DFT results

We ran r2SCAN on Zr5NbRu6 (Immm, orthorhombic) and found that its energy above hull is 17 meV/atom, its cohesive energy is 6.69 eV/atom, its states at Fermi level is 0.41 per eV per atom, its unenhanced Sommerfeld coefficient is 11.6 mJ/(mol K²) and its density is 9.39 g/cm³.

We ran r2SCAN on MgRh6Ge4 (P-6m2, hexagonal) and found that its energy above hull is 2 meV/atom, its cohesive energy is 5.10 eV/atom, its states at Fermi level is 0.38 per eV per atom, its unenhanced Sommerfeld coefficient is 10.0 mJ/(mol K²) and its density is 9.35 g/cm³.

We ran r2SCAN on V2Mn3Ga3 (Immm, orthorhombic) and found that its energy above hull is 32 meV/atom, its cohesive energy is 3.72 eV/atom, its states at Fermi level is 0.32 per eV per atom, its unenhanced Sommerfeld coefficient is 6.00 mJ/(mol K²) and its density is 7.01 g/cm³.

We ran r2SCAN on Pd14SnTe (P4/mmm, tetragonal) and found that its energy above hull is 30 meV/atom, its cohesive energy is 4.12 eV/atom, its states at Fermi level is 0.76 per eV per atom, its unenhanced Sommerfeld coefficient is 28.8 mJ/(mol K²), its density is 11.57 g/cm³ and its formation energy with spin-orbit coupling is -0.181 eV/atom.